Q: What does DFT (r2SCAN) give for Li2B4O7 in I41cd (at 300 K)?
A: The cubic anharmonic force as a percentage of the harmonic force at classical thermal displacements is 11, the percentage contribution of four-phonon processes to the scattering of heat-carrying phonons is 11 and the 100 × κ_C/(κ_P + κ_C) is 26.

Q: What does r²SCAN+rVV10 give for Ni2WSe4 in I-42m (evaluated at temperature T = 600 K)?
A: The cubic anharmonic force as a percentage of the harmonic force at classical thermal displacements is 26, the percentage contribution of four-phonon processes to the scattering of heat-carrying phonons is 25 and the 100 × κ_C/(κ_P + κ_C) is 7.